According to r²SCAN, LaPd2ZnAl (space group I-4m2) has a ΔE_f of -0.76 eV per atom.
According to r²SCAN, ordered Ga0.5Al0.5N (space group Pmc2_1) has a ΔE_f of -1.14 eV per atom.